At the HSE06 level, SnTiF6 (Fm-3m) shows a volume of the conventional unit cell of 624.7 Å³ and a number of atoms in the cell of 32.

According to PBEsol, Ba2SrCaAg (P4/mmm) has a unit cell volume (Z = 1) of 242.5 Å³.

At the EAM (force field) level, Ti2ZrAl5 (I4/mmm) shows a volume of the unit cell (16 atoms) of 286.0 Å³ and a volume per atom of 17.87 Å³.

At the LDA level, PbZnSnTe3 (Imm2) shows a unit cell volume of 338.5 Å³, a number of atoms in the cell of 12 and a volume per atom of 28.21 Å³.